First-principles data

Hf4S3Se3Te2 [Cm], Cl substituting for Se (site 2 of 3), 1 in 6 by r²SCAN+D3(BJ)-ATM -> density of states within about 0.4 eV of the Fermi level 0.256 states/eV per atom
Zr5NbCN5 [P4/mmm], neutral vacancy on the Zr sublattice (V_Zr) (next to 1 C and 5 N), simulation box of 48 atoms by r²SCAN -> density of states within about 0.4 eV of the Fermi level 0.275 states/eV per atom